| Compound | Symmetry | Method | Ga 4p electron count per atom (filled states) | Occupied Ga 4p band center relative to the Fermi level [eV] |
|---|---|---|---|---|
| ZrTi2Ga | P4/mmm | r²SCAN | 2.6 | -2.61 |